Simulation summary

crystal  space group  functional  result
TlWF6  P-1  r²SCAN+U  mean Bader basin volume (Tl) 28.8 Å³; mean Bader basin volume (W) 9.4 Å³; mean Bader basin volume (F) 15.1 Å³
ZrFe4Zn  F-43m  DFT-r2SCAN  mean Bader basin volume (Zr) 13.8 Å³; mean Bader basin volume (Fe) 13.6 Å³; mean Bader basin volume (Zn) 14.4 Å³